- As3 Ba1 Sr1 (Pnna), (100) facet: RPBE RPBE ΔE_ads(*N) 1.14 eV